Calculated properties

[DFT (PBEsol)] hexagonal ZrVB4 (space group P6/mmm), (1+1) SL: ρ_0λ along c = 11.11 10⁻¹⁶ Ω m²